Calculated properties

Compound & Space group & Method & Result \\
\hline
C4GeSn5 & #160 & PBEsol & unit cell volume (hexagonal axes) 543.4 Å³; number of formula units Z 3; volume per atom 18.11 Å³ \\
I6TaV & #84 & r²SCAN+U+rVV10 & unit cell volume (Z = 2) 593.6 Å³ \\
C4GeP8Si & #215 & PET-OMAD-S (machine-learned potential) & unit cell volume 816.8 Å³; number of formula units Z 1 \\
Ag3GaLa & #8 & HSE06 & unit cell volume 217.0 Å³; number of atoms in the cell 10; volume per atom 21.70 Å³ \\
CuEu2H6 & #164 & r2SCAN & unit cell volume (9 atoms) 90.86 Å³ \\
C2PtSi2Sn & #44 & PBEsol & unit cell volume 170.8 Å³; number of atoms in the cell 12; volume per atom 14.23 Å³ \\
BN2Sc & #160 & PBEsol & unit cell volume (hexagonal axes, Z = 3) 117.7 Å³; volume per atom 9.811 Å³ \\
Cd4Mg2SSeTe4 & #8 & PBEsol & unit cell volume (Z = 2) 740.6 Å³ \\
Pb7S3Se4 & R3m & PBEsol0 & unit cell volume (hexagonal axes) 1142 Å³; number of atoms in the cell 42 \\
CoGaMn2 & #123 & PBE & unit cell volume 51.44 Å³; number of atoms in the cell 4 \\
GeO7Ti3 & #11 & r²SCAN+U & unit cell volume (Z = 2) 260.0 Å³ \\
ScIr2Al & Fm-3m & r2SCAN & unit cell volume (16 atoms) 238.4 Å³; volume per atom 14.90 Å³ \\
BaBiFIr & #129 & r2SCAN & unit cell volume (Z = 2) 186.3 Å³ \\
Au2CuSb & #123 & PET-MAD-S 1.6 (machine-learned potential) & unit cell volume 73.16 Å³; number of atoms in the cell 4 \\
As6Ga2InSb3 & #156 & r²SCAN+D3(BJ) & unit cell volume (12 atoms) 343.9 Å³ \\
AgCs2H6Rh & #164 & WC & unit cell volume 173.1 Å³; number of atoms in the cell 10 \\